Calculated properties

Fe3 Ga4 V9 [Pm]
functional: r²SCAN
cell volume V: 207.5 Å³
number of atoms in the cell: 16
volume per atom: 12.97 Å³

Ga1 In1 N2 [P3m1]
functional: LDA
cell volume V (4 atoms): 52.85 Å³
volume per atom: 13.21 Å³

Al4 B1 N6 Sc1 [P3m1]
functional: AM05
cell volume V (12 atoms): 124.1 Å³

Ga3 Ir4 Sn1 Sr2 [P-4m2]
functional: r²SCAN
cell volume V: 198.1 Å³
number of atoms in the cell: 10

KTiTe2 [R3m]
functional: PBEsol
cell volume V (hexagonal axes): 344.7 Å³
number of atoms in the cell: 12

MoN (molybdenum mononitride) [P63/mmc]
functional: r²SCAN
cell volume V (12 atoms): 120.4 Å³
volume per atom: 10.03 Å³

Co2 Mn2 Ni5 [C2/m]
functional: MACE-MPA-0 (machine-learned potential)
cell volume V: 204.7 Å³
number of formula units Z: 2

Cs2 F2 Ga1 H4 Li1 [C2/m]
functional: PET-MAD-S 1.6 (machine-learned potential)
cell volume V (20 atoms): 334.3 Å³

Be3 Cd1 S3 Se1 [Pmm2]
functional: PET-OMAD-S (machine-learned potential)
cell volume V (8 atoms): 136.9 Å³

Ag1 F5 Li1 Pd1 [C2/c]
functional: r²SCAN
cell volume V: 452.2 Å³
number of atoms in the cell: 32

Ca1 Cl1 I1 [C2/m]
functional: PBEsol+D3
cell volume V (Z = 4): 385.0 Å³

CsCl-type NiIn
functional: r²SCAN
cell volume V (Z = 1): 30.20 Å³

Zr6PdPt [I4/mmm]
functional: r²SCAN
cell volume V (16 atoms): 330.9 Å³

Ir2 Mo1 Ti1 Y1 [I-4m2]
functional: HSE06
cell volume V (10 atoms): 190.2 Å³

Al1 C2 N1 Si2 [P3m1]
functional: r2SCAN+rVV10
cell volume V (Z = 3): 186.3 Å³

Gd1 S24 Sc22 Te12 Ti1 [Pm]
functional: r2SCAN+rVV10
cell volume V: 1496 Å³
number of formula units Z: 1
volume per atom: 24.93 Å³

Cu3 Na1 O2 [Ibam]
functional: r²SCAN
cell volume V: 304.8 Å³
number of atoms in the cell: 24

α-Ti [P63/mmc]
functional: r²SCAN
cell volume V (2 atoms): 34.72 Å³
volume per atom: 17.36 Å³

KMn6(P3O10)(P2O7)2 [P21/m]
functional: r2SCAN+U
cell volume V: 905.2 Å³
number of atoms in the cell: 76
volume per atom: 11.91 Å³

Ag3 Au3 Cu1 Pd1 [C2]
functional: PBEsol
remark: doubtful: it relaxed to a cell whose proportions differ from the given one's by over 8%
cell volume V: 253.5 Å³
number of atoms in the cell: 16
volume per atom: 15.85 Å³

Ag1 Sn1 [R-3m]
functional: LDA
cell volume V (hexagonal axes, 6 atoms): 123.6 Å³
volume per atom: 20.61 Å³

Br5 Cu1 Rb1 Y1 [C2/c]
functional: r2SCAN+rVV10
cell volume V (Z = 4): 1047 Å³

Y3Pt4Si4 [Immm]
functional: r²SCAN
cell volume V (22 atoms): 408.3 Å³

Co3 Mn4 Ni1 [P4/mmm]
functional: PBEsol
cell volume V (Z = 1): 90.29 Å³